DFT results

Within r2SCAN with spin-orbit coupling, TlPbSeF (R3m) is found to have a fraction of the CBM spin texture along a single axis (r2SCAN) of 55 % and a valley splitting Δ_v of the valence band edge at the r²SCAN level of 0.000 meV.
Within r2SCAN with spin-orbit coupling, gold(I) cyanide (P6mm) is found to have a fraction of the CBM spin texture along a single axis (r2SCAN) of 100 %, a r2SCAN spin splitting at the conduction band minimum of 26 meV, a proportion of spin along one axis at the top of the valence band (r2SCAN meta-GGA) of 100 %, a r²SCAN spin-splitting energy ΔE at the VBM of 5 meV and a Rashba coupling strength α_R at the bottom of the conduction band in r2SCAN of 0.93 eV Å.
Within r2SCAN with spin-orbit coupling, CsSnBiAs2 (P3m1) is found to have a fraction of the CBM spin texture along a single axis (r2SCAN) of 50 %, a r2SCAN spin splitting at the conduction band minimum of 197 meV, a r²SCAN spin-splitting energy ΔE at the VBM of 65 meV, a Rashba coupling strength α_R at the bottom of the conduction band in r2SCAN of 1.86 eV Å and a valley splitting Δ_v of the valence band edge at the r²SCAN level of 0.000 meV.
Within r2SCAN with spin-orbit coupling, Pb3InS3Br (P3m1) is found to have a fraction of the CBM spin texture along a single axis (r2SCAN) of 50 % and a valley splitting Δ_v of the valence band edge at the r²SCAN level of 0.000 meV.
Within r2SCAN with spin-orbit coupling, LaSbO2I2 (Cm) is found to have a fraction of the CBM spin texture along a single axis (r2SCAN) of 63 %, a r2SCAN spin splitting at the conduction band minimum of 23 meV, a r²SCAN spin-splitting energy ΔE at the VBM of 123 meV, a linear spin-splitting coefficient at the conduction band minimum (r2SCAN) of 0.43 eV Å and a valley splitting Δ_v of the valence band edge at the r²SCAN level of 123 meV.